Simulation summary

r2SCAN run on Pd2Ag (Immm) finished: conventional cell volume = 93.90 Å³, number of formula units Z = 2
r2SCAN run on monoclinic TlB3O6 (C2) finished: conventional cell volume = 250.6 Å³, number of atoms in the cell = 20, volume per atom = 12.53 Å³
AM05 run on Sn2LaTaO6 (R-3) finished: conventional cell volume (hexagonal axes, 30 atoms) = 458.0 Å³, volume per atom = 15.27 Å³
r2SCAN+U run on tetragonal MnGeO4 (I41md) finished: conventional cell volume (24 atoms) = 223.2 Å³
r2SCAN+rVV10 run on trigonal CaLaAu2As2 (P-3m1) finished: conventional cell volume (6 atoms) = 137.3 Å³, volume per atom = 22.88 Å³
SevenNet-l3i5 (machine-learned potential) run on MoInOF2 (P4/mmm) finished: conventional cell volume (Z = 1) = 81.67 Å³, volume per atom = 16.33 Å³
r2SCAN+U run on tetragonal Na2TlCrO4 (I-42m) finished: conventional cell volume (16 atoms) = 243.2 Å³, volume per atom = 15.20 Å³
SCAN+rVV10 run on tetragonal BaVO2H (P4/mmm) finished: conventional cell volume = 61.96 Å³, number of formula units Z = 1
MACE-MPA-0 (machine-learned potential) run on tetragonal CaLa2Ga3 (P4/mmm) finished: conventional cell volume (6 atoms) = 155.8 Å³, volume per atom = 25.97 Å³
HSE06+D3 run on rhombohedral CaAgSeBr (R-3m) finished: conventional cell volume (hexagonal axes, 24 atoms) = 644.3 Å³, volume per atom = 26.85 Å³
LDA run on monoclinic HfMoO5 (Pm) finished: conventional cell volume (7 atoms) = 91.00 Å³, volume per atom = 13.00 Å³
BLYP run on TaNbO5 (Pmc21) finished: conventional cell volume (14 atoms) = 252.5 Å³
PBE run on tetragonal RhCuAl4 (P4/mmm) finished: conventional cell volume (6 atoms) = 100.9 Å³, volume per atom = 16.81 Å³
r2SCAN+rVV10 run on orthorhombic MgI2 (magnesium iodide) (Cmce) finished: conventional cell volume (12 atoms) = 418.6 Å³, volume per atom = 34.88 Å³
MACE-MPA-0 (machine-learned potential) run on orthorhombic GdPdZn2Al (Imm2) finished: conventional cell volume = 188.5 Å³, number of atoms in the cell = 10
r2SCAN run on cubic GaSe (gallium selenide) (Fm-3m) finished: conventional cell volume (8 atoms) = 163.6 Å³, volume per atom = 20.45 Å³